Computed values

Within PET-OMat-S (machine-learned potential), Cu2S3 (Fdd2) is found to have a volume of 18.3 Å³/atom.
Within r²SCAN, La4FeCo3Si4 (P-42m) is found to have a volume of 20.1 Å³/atom.